DFT results

Sc3SeS (space group P2/m)
functional: DFT-PBEsol
unit cell volume (Z = 2): 199.9 Å³